DFT results

- K3VO3S [P21/m], O vacancy, Wyckoff 4f, x = 0.05, y = 0.52, z = 0.24, most favourable chemical potentials for this defect: r2SCAN with HSE06 band edges defect formation enthalpy with the Fermi energy at midgap 1.00 eV
- SrLa5N6 [C2/m]: r²SCAN average Sr Bader charge 1.44 e, average La Bader charge 1.81 e, average N Bader charge -1.75 e
- hemimorphite (Zn4Si2O7(OH)2·H2O), electrons as charge carriers: HSE06 + SOC thermoelectric power (TEP) at room temperature with doping of 1e+18 per cubic centimetre -386 uV/K, thermoelectric power (TEP) at room temperature with doping of 1e+19 per cubic centimetre -197 uV/K, thermoelectric power (TEP) at room temperature with doping of 1e+20 per cubic centimetre -60 uV/K
- ordered GaP0.5Sb0.5 [R3m], ε_biax = +1.2% in the (0001) plane: GGA-PBEsol wavenumber of the lowest-lying optical phonon at the Brillouin zone centre (negative if imaginary) 38.34 1/cm
- CsKMgF4 [I4mm]: r2SCAN shifted to the HSE06 gap E_onset (direct absorption, α = 1/μm) 8.28 eV, calculated absorption onset energy minus bandgap 0.32 eV, E_onset (direct absorption, α = 10/μm) 9.09 eV, 589 nm absorption coefficient due to k-conserving transitions 0.00 per μm, η_max of an ideal 0.5 μm thick solar cell (direct transitions only) 0.0 %
- Ca3Ti2O7 [Pbcn]: r²SCAN EFG tensor eigenvalue V_zz for Ti -1.57 ×10²¹ V/m², EFG asymmetry (Ti) 0.66, Ti quadrupolar coupling magnitude 9.38 MHz, highest pure quadrupole resonance frequency of titanium 1.92 MHz
- CaY2Ga2 [P4/mbm]: r²SCAN real part of the dielectric function at 633 nm -8.6, dielectric loss factor ε″ at 633 nm wavelength 16
- rutile RuO2: HSE magnetic moment 0.00 μ_B/atom
- Ba2LuInSe5 [Cmc21]: r2SCAN and r2SCAN+rVV10 ion-clamped dielectric constant 6.10, ε_ionic 6.93, index of refraction (n) 2.47, birefringence δ 0.092, normal-incidence reflectance below the band gap 0.180, electronic polarisability 39.6 Å³ per formula unit
- Mg3Ir4Si [I4/mmm]: r²SCAN NN Ir–Si separation 2.58 Å, NN Mg–Ir separation 2.58 Å
- La6Sc4GaAl4BO24 [I-4c2]: r2SCAN+U ΔSCF, scaled to measurement estimated lowest 4f→5d absorption energy of Ce³⁺ 2.00 eV
- NbRh [P4/mmm], ε_biax = -0.8% in the (100) plane: DFT-LDA wavenumber of the lowest-lying optical phonon at the Brillouin zone centre (negative if imaginary) 166.6 1/cm
- (1 0 1) tetragonal GdNbO4 surface, d_slab = 14.2 Å: r²SCAN magnetic moment 1.17 μ_B/atom
- Rb2KInBr4 [P2/m]: r2SCAN+rVV10 calculated minimum direct band gap 3.41 eV
- CaCu2Si2 [I4/mmm]: r²SCAN relative change in cell parameter a (%) for a relative volume change of 1% 0.37, % change in c per 1% change in cell volume 0.27
- Al5C3N(0001) [P63/mmc]/ThOTe(001) [P4/nmm] interface: r2SCAN+rVV10 W_sep 0.382 J m⁻², minimum atom–atom distance between film and substrate 3.02 Å, interfacial dipole energy -0.553 eV